Calculated properties

Formula; Symmetry; Functional; Formation enthalpy [eV per atom]
K7TaAs4; Pmn21, #31; r2SCAN+rVV10; -0.6
YOBr; P4/nmm; PBE0; -3.1
Nb3S5Se; P3m1, #156; rVV10; -1.1
Pd2Ga3; P-3m1, #164; LDA; -0.6